DFT results

We ran HSE06 on antisite germanium on the mercury sublattice (Ge$_\text{Hg}$) in Hg$_{2}$GeSiAs$_{4}$ in #82 (Wyckoff position 2a (0, 0, 0)) (remark: further charges may be stable) and found that its trap level E$_{t}$ − E$_{v}$ (+2/+1) is 0.09 eV, its trap depth E$_{c}$ − E$_{t}$ (+2/+1) is 0.00 eV, its trap level E$_{t}$ − E$_{v}$ (+1/0) is 0.09 eV and its trap depth E$_{c}$ − E$_{t}$ (+1/0) is 0.00 eV.
When a zinc vacancy (V$_\text{Zn}$) in spinel ZnGa$_{2}$O$_{4}$ is calculated with HSE06 (remark: further charges may be stable), the trap level E$_{t}$ − E$_{v}$ (+4/+3) is 0.79 eV, the trap depth E$_{c}$ − E$_{t}$ (+4/+3) is 3.61 eV, the trap level E$_{t}$ − E$_{v}$ (+3/+2) is 0.82 eV, the trap depth E$_{c}$ − E$_{t}$ (+3/+2) is 3.58 eV, the trap level E$_{t}$ − E$_{v}$ (+2/-1) is 1.40 eV and the trap depth E$_{c}$ − E$_{t}$ (+2/-1) is 3.00 eV.